Computed values

Formula	Symmetry	Functional	Result
Li2BeMo2Si3N8	P63/mmc	r2SCAN+rVV10	theoretical density 4.69 g/cm^3; formation energy with respect to competing phases -5 meV atom⁻¹; cohesive energy (E_coh) 5.69 eV atom⁻¹
LaAlMoO6	P312	r²SCAN	EFG tensor eigenvalue V_zz for O 2.24 ×10²¹ V/m²; (V_xx − V_yy)/V_zz at the O site 0.33; magnitude of the O quadrupole coupling constant 1.39 MHz; highest O NQR frequency 0.408 MHz